Simulation summary

* SbTeSe4 [C2/m]: optPBE-vdW (remark: doubtful: it includes the strain energy of another functional's geometry) ΔE relative to the P2/m configuration -0.595 meV atom⁻¹